NiO24P6W3 (space group P1)
functional: r2SCAN+U
conventional cell volume (Z = 1): 462.7 Å³

Sc2InAlN4 (space group R-3m)
functional: PET-MAD-S 1.6 (machine-learned potential)
conventional cell volume (hexagonal axes, 24 atoms): 260.6 Å³
volume per atom: 10.86 Å³

CaFe2Si4Tb (space group Pm)
functional: GGA-PBEsol
conventional cell volume (Z = 1): 128.9 Å³

calcium dicarbide-I (space group I4/mmm)
functional: GGA-PBEsol
conventional cell volume: 92.84 Å³
number of atoms in the cell: 6
volume per atom: 15.47 Å³

C2IKN2 (space group C2/m)
functional: GGA-PBEsol
conventional cell volume (Z = 2): 299.2 Å³
volume per atom: 24.93 Å³

ordered Ga0.5Al0.5N (space group P4/mmm)
functional: SevenNet-0 (machine-learned potential)
conventional cell volume (4 atoms): 36.04 Å³
volume per atom: 9.011 Å³

AgO6ScSi2 (space group C2/c)
functional: r²SCAN
conventional cell volume (40 atoms): 467.6 Å³

BaCu2MgO8V2 (space group P-3)
functional: r²SCAN
conventional cell volume (14 atoms): 173.1 Å³

B2Co2Y (space group P-1)
functional: r²SCAN
conventional cell volume: 237.4 Å³
number of atoms in the cell: 20
volume per atom: 11.87 Å³

RuRhZn6 (space group Fm-3m)
functional: r²SCAN
conventional cell volume: 428.2 Å³
number of formula units Z: 4

Gd2CdO4 (space group Fd-3m)
functional: r²SCAN
conventional cell volume (Z = 8): 900.5 Å³

GeNi7 (space group P-6m2)
functional: rVV10
conventional cell volume: 91.01 Å³
number of formula units Z: 1

GaInO2 (space group R-3m)
functional: MACE-MPA-0+D3(BJ) (machine-learned potential)
conventional cell volume (hexagonal axes): 157.1 Å³
number of formula units Z: 3

V2Re (space group I4/mmm)
functional: r²SCAN
conventional cell volume (Z = 2): 81.24 Å³
volume per atom: 13.54 Å³

body-centered cubic columbium
functional: PET-OMat-S (machine-learned potential)
conventional cell volume: 36.58 Å³
number of atoms in the cell: 2

D019 Ni3Zr (space group P6_3/mmc)
functional: BEEF-vdW
conventional cell volume: 107.2 Å³
number of formula units Z: 2

Cu4Au4Te (space group P4/nmm)
functional: r²SCAN
conventional cell volume: 289.4 Å³
number of atoms in the cell: 18

GePt6Si2 (space group P-6)
functional: PET-OMat-S (machine-learned potential)
conventional cell volume: 136.7 Å³
number of atoms in the cell: 9

Ir5MgMo4 (space group P4/mmm)
functional: GGA-PBEsol
conventional cell volume: 146.1 Å³
number of atoms in the cell: 10
volume per atom: 14.61 Å³

germanium(IV) oxide (space group P6_3/mmc)
functional: SevenNet-0 (machine-learned potential)
conventional cell volume (Z = 4): 255.1 Å³

Li3CuTa8O22 (space group R3)
functional: r2SCANh
conventional cell volume (hexagonal axes): 1217 Å³
number of formula units Z: 3

Mn3N (space group P6_322)
functional: SevenNet-l3i5 (machine-learned potential)
conventional cell volume: 84.43 Å³
number of formula units Z: 2
volume per atom: 10.55 Å³

KGd2CuS4 (space group Cmcm)
functional: r²SCAN
conventional cell volume: 745.9 Å³
number of formula units Z: 4
volume per atom: 23.31 Å³

ordered Mg0.5Cd0.5BeTe2 (space group P3m1)
functional: HSE
conventional cell volume: 224.6 Å³
number of atoms in the cell: 8